First-principles data

We ran DFT (r2SCAN) on iridium and found that its Tc assuming an effective Coulomb repulsion μ* of 0.10 is 1.2 K and its Tc assuming an effective Coulomb repulsion μ* of 0.16 is 0.22 K.

When TiNiIr [P63/mmc] is calculated with DFT (r2SCAN), the Tc assuming an effective Coulomb repulsion μ* of 0.10 is 0.82 K and the Tc assuming an effective Coulomb repulsion μ* of 0.16 is 0.11 K.